1. Cd4Hg2S2Te3Se (Cm): Stillinger-Weber (force field) unit cell volume (Z = 2) 712.0 Å³
2. Sr2Hf7O16 (R-3): HSE06 hybrid DFT unit-cell volume (hexagonal axes, Z = 3) 939.0 Å³, volume per atom 12.52 Å³
3. B19 TiPt (Pmma): optB86b-vdW unit cell volume 61.44 Å³, number of formula units Z 2
4. Sn16Zn8Cd7IrSb32 (P-4): r2SCAN+rVV10 unit-cell volume (64 atoms) 2076 Å³